DFT results

Cm3PS2 (space group Immm) by DFT-r2SCAN => energy of formation including the spin-orbit interaction -2.016 eV/atom, electronic density of states N(E_F) with SO coupling 0.44 per eV per atom
Fe(NH3)2PO4 (space group P21/c) by r2SCAN+U shifted to the HSE06 gap => threshold energy for direct absorption of 1 per micrometer 3.99 eV, computed E_onset − E_g 0.02 eV, threshold energy for direct absorption of 10 per micrometer 4.20 eV, direct-transition absorption coefficient α(589 nm) 0.00 per μm, ideal PCE at 0.5 μm absorber thickness (direct transitions only) 0.0 %
orthorhombic zinc silicon nitride (space group Pna2_1), holes in the valence band by HSE06 with spin–orbit coupling => absolute Seebeck coefficient S(T = 600 K) at doping level N = 1e+18 cm⁻³ 770 μV K⁻¹, absolute Seebeck coefficient S(T = 600 K) at doping level N = 1e+19 cm⁻³ 572 μV K⁻¹, absolute Seebeck coefficient S(T = 600 K) at doping level N = 1e+20 cm⁻³ 375 μV K⁻¹, absolute Seebeck coefficient S(T = 600 K) at doping level N = 1e+21 cm⁻³ 187 μV K⁻¹
PtGe–ZnS(110) interface by r2SCAN with HSE06 band edges (remark: this method failed a lab check: a barrier's change between two contacts on one III–V crystal; this method failed a lab check: a barrier's change between two nitrides or other such compounds on Si or Ge) => n-type Schottky barrier height 1.57 eV, p-type Schottky barrier height 1.78 eV